Simulation summary

| Formula | Symmetry | Theory | Result |
|---|---|---|---|
| MgScGaO<sub>4</sub> | R3m | PET-OMAD-S (machine-learned potential) | volume of the unit cell (hexagonal axes) 236.0 Å³; number of formula units Z 3 |
| iron distannide (FeSn<sub>2</sub>) | Fmmm | DFT-HSE06 | conventional cell volume 478.2 Å³; number of atoms in the cell 24; volume per atom 19.93 Å³ |